Calculated properties

According to r²SCAN, CdP2 (space group I4122) has a gap slope with pressure of 16.2 meV/GPa, a calculated gap slope with log volume of -0.84 eV, a calculated least direct gap slope with log volume of -1.59 eV and a hydrostatic bulk modulus of 51.8 GPa.

According to r²SCAN, AgZnPO4 (space group I-4) has a gap slope with pressure of -6.1 meV/GPa, a calculated gap slope with log volume of 0.50 eV, a calculated least direct gap slope with log volume of 0.08 eV and a hydrostatic bulk modulus of 81.5 GPa.

According to r2SCAN+rVV10, ZnInGaTe2Se2 (space group P1) has a gap slope with pressure of 75.4 meV/GPa, a calculated gap slope with log volume of -2.75 eV, a calculated least direct gap slope with log volume of -2.75 eV and a hydrostatic bulk modulus of 36.4 GPa.

According to r²SCAN, monoclinic NiP2 has a gap slope with pressure of -23.2 meV/GPa, a calculated gap slope with log volume of 2.36 eV, a calculated least direct gap slope with log volume of 2.69 eV and a hydrostatic bulk modulus of 101 GPa.

At the r²SCAN level, Mg2CdZnO4 (space group I-42m) shows a gap slope with pressure of 16.6 meV/GPa, a calculated gap slope with log volume of -2.09 eV, a calculated least direct gap slope with log volume of -2.09 eV and a hydrostatic bulk modulus of 125 GPa.

At the r²SCAN level, CuZn2AlS4 (space group I-42m) shows a gap slope with pressure of 74.5 meV/GPa, a calculated gap slope with log volume of -6.19 eV, a calculated least direct gap slope with log volume of -6.19 eV and a hydrostatic bulk modulus of 83.1 GPa.

According to r²SCAN, RbSb2(PO4)(SO4)2 (space group P-1) has a gap slope with pressure of 13.6 meV/GPa, a calculated gap slope with log volume of -0.36 eV, a calculated least direct gap slope with log volume of -0.61 eV and a hydrostatic bulk modulus of 26.5 GPa.

At the r²SCAN level, Sr3P2O2S6 (space group P-3m1) shows a gap slope with pressure of -69.6 meV/GPa, a calculated gap slope with log volume of 2.62 eV, a calculated least direct gap slope with log volume of 2.62 eV and a hydrostatic bulk modulus of 37.7 GPa.

According to r²SCAN, Ru2ZrSi (space group Fm-3m) has a gap slope with pressure of 6.1 meV/GPa, a calculated gap slope with log volume of -1.44 eV, a calculated least direct gap slope with log volume of -1.62 eV and a hydrostatic bulk modulus of 236 GPa.

At the r2SCAN+rVV10 level, ZrSeS (space group P63mc) shows a gap slope with pressure of -41.9 meV/GPa, a calculated gap slope with log volume of 1.18 eV and a hydrostatic bulk modulus of 28.1 GPa.

According to r2SCAN+U, NiMnF6 (space group R-3) has a gap slope with pressure of 48.9 meV/GPa, a calculated gap slope with log volume of -1.75 eV, a calculated least direct gap slope with log volume of -0.11 eV, a log moment slope with log volume of 0.01 and a hydrostatic bulk modulus of 35.9 GPa.

According to r²SCAN, TlBS3 (space group P21/c) has a gap slope with pressure of -44.5 meV/GPa, a calculated gap slope with log volume of 0.91 eV, a calculated least direct gap slope with log volume of 1.19 eV and a hydrostatic bulk modulus of 20.4 GPa.